{"compound": "NbTe5", "space_group": "#63", "method": "r²SCAN+rVV10", "average volume per atom [A^3/atom]": 32.3}
{"compound": "Ru2Co2Ni", "space_group": "#10", "method": "HSE", "remark": "doubtful", "average volume per atom [A^3/atom]": 12.8}